DFT results

[r2SCAN meta-GGA] PtSi on Si(110), with Ga segregation: specific interface energy γi = 0.66 J/m²
[r2SCAN meta-GGA] TiAl3 on InP(001): specific interface energy γi = 0.79 J/m²
[r2SCAN meta-GGA] La2Ni3 on Si(100): specific interface energy γi = -0.99 J/m²
[r2SCAN meta-GGA] TiGe2 on 3C-SiC(001): specific interface energy γi = 2.29 J/m²
[r2SCAN meta-GGA] NiSi on Si(110), with Ge segregation: specific interface energy γi = 1.31 J/m²
[r2SCAN meta-GGA] VPd3 on β-Ga2O3(001): specific interface energy γi = 1.23 J/m²
[r2SCAN meta-GGA] Ru on CdS(0001): specific interface energy γi = 1.05 J/m²
[r2SCAN meta-GGA] Mg2Au on SiGe(110): specific interface energy γi = 0.77 J/m²